Calculated properties

crystal  space group  method  result
Cu  Fm-3m  EAM (force field)  unit cell volume 47.24 Å³; number of atoms in the cell 4
PtY  P6_3/mmc, no. 194  hybrid DFT (HSE06)  unit cell volume 93.95 Å³; number of atoms in the cell 4; volume per atom 23.49 Å³